First-principles data

DFT-r2SCAN gives monoclinic In2Ge2O7 a crystal density of 5.66 g/cm³, an energy above the lowest-energy combination of other phases of -5 meV/atom and a cohesion energy of 4.79 eV per atom.
DFT-r2SCAN predicts that hexagonal Sc2RuAl3 (space group P6_3/mmc, no. 194) (remark: the magnetic order is undecided) has a magnetic moment of 0.07 μ_B/atom.